{"compound": "Ta₃Mn₂Pd", "space_group": "#123", "method": "PBEsol", "formation energy per atom [eV per atom]": -0.24}